Calculated properties

When thallium manganese iron selenide (Tl$_{3}$MnFeSe$_{4}$) (C2, #5) is calculated with r2SCAN, the volumetric mass density is 6.76 g cm⁻³ and the E$_{coh}$ is 3.27 eV/atom. When manganese iron carbide (Mn$_{2}$Fe$_{8}$C) (Pmma, #51) is calculated with r2SCAN, the volumetric mass density is 7.42 g cm⁻³, the E$_{coh}$ is 4.63 eV/atom and the total density of states (TDOS) at E$_{F}$ is 0.693 per eV per atom. We ran r2SCAN on fergusonite LuTaO$_{4}$ (C2/c, #15) and found that its volumetric mass density is 9.82 g cm⁻³, its signed distance to the hull of all other phases (positive above) is -60 meV atom⁻¹ and its E$_{coh}$ is 7.46 eV/atom. In experiments on LuTaO4 (phase not stated), the density is 9.75 g/cm³. When FeV2S4 (C2/m) is calculated with r2SCAN, the volumetric mass density is 4.07 g cm⁻³, the signed distance to the hull of all other phases (positive above) is 22 meV atom⁻¹, the E$_{coh}$ is 4.72 eV/atom and the total density of states (TDOS) at E$_{F}$ is 0.21 per eV per atom. When BaNiF4 (Cmc21) is calculated with r2SCAN+U, the volumetric mass density is 5.16 g cm⁻³. When Cs2Sr3I8 (R-3m) is calculated with r2SCAN, the volumetric mass density is 3.19 g cm⁻³, the signed distance to the hull of all other phases (positive above) is 77 meV atom⁻¹ and the E$_{coh}$ is 3.14 eV/atom. When 3R-AgScO$_{2}$ is calculated with r2SCAN+rVV10, the volumetric mass density is 5.63 g cm⁻³, the signed distance to the hull of all other phases (positive above) is -24 meV atom⁻¹ and the E$_{coh}$ is 5.80 eV/atom. We ran r2SCAN+rVV10 on Ca2Pt (Fm-3m) and found that its volumetric mass density is 5.56 g cm⁻³, its signed distance to the hull of all other phases (positive above) is 16 meV atom⁻¹, its E$_{coh}$ is 4.27 eV/atom and its total density of states (TDOS) at E$_{F}$ is 0.21 per eV per atom. When thorium telluride (ThTe) (Pm-3m, #221) is calculated with r2SCAN, the volumetric mass density is 10.36 g cm⁻³, the E$_{coh}$ is 5.35 eV/atom and the total density of states (TDOS) at E$_{F}$ is 0.431 per eV per atom. Measurements on it find a density of 10.63 g/cm³ (CsCl type, X-ray density). When ordered Sr$_{0.5}$Ca$_{0.5}$S (R-3m, #166) is calculated with r2SCAN+rVV10, the volumetric mass density is 3.19 g cm⁻³, the signed distance to the hull of all other phases (positive above) is 13 meV atom⁻¹ and the E$_{coh}$ is 5.05 eV/atom. We ran r2SCAN on ReSi2N4 (R3m) and found that its volumetric mass density is 6.67 g cm⁻³ and its signed distance to the hull of all other phases (positive above) is 148 meV atom⁻¹. When β-MoB (Cmcm, #63) is calculated with PBE, the volumetric mass density is 8.53 g cm⁻³, the signed distance to the hull of all other phases (positive above) is 11 meV atom⁻¹, the E$_{coh}$ is 6.78 eV/atom and the total density of states (TDOS) at E$_{F}$ is 0.47 per eV per atom. As measured, MoB (Cmcm) has a density of 8.4 g/cm³ (β). When intermetallic Y$_{2}$PtAu$_{4}$In (R3m, #160) is calculated with r2SCAN, the volumetric mass density is 13.10 g cm⁻³, the E$_{coh}$ is 4.54 eV/atom and the total density of states (TDOS) at E$_{F}$ is 0.342 per eV per atom. We ran r2SCAN on samarium lutetium vanadium oxide (Sm$_{2}$LuV$_{3}$O$_{12}$) (I4$_{1}$/a, #88) and found that its volumetric mass density is 6.28 g cm⁻³ and its signed distance to the hull of all other phases (positive above) is 25 meV atom⁻¹. We ran PBEsol on half-Heusler ScNiSb (F-43m) (+1.2% uniaxial strain along [001]) and found that its volumetric mass density is 6.764 g cm⁻³, its average distance from each atom to its closest neighbor is 2.619 Å, its smallest first-neighbour distance of antimony is 2.619 Å, its longest Sb bond length in the first coordination shell is 2.619 Å and its mean ε$_{trans}$ is -0.267 %. We ran PBE on Cs5Na3Se4 (R3) and found that its volumetric mass density is 3.36 g cm⁻³, its signed distance to the hull of all other phases (positive above) is 68 meV atom⁻¹ and its E$_{coh}$ is 2.48 eV/atom.